We ran r²SCAN on Ti4VCo5 [P4/mmm] and found that its mean atoms-in-molecules (AIM) basin volume for Ti is 9.8 Å³, its mean atoms-in-molecules (AIM) basin volume for V is 10.7 Å³ and its mean atoms-in-molecules (AIM) basin volume for Co is 16.2 Å³.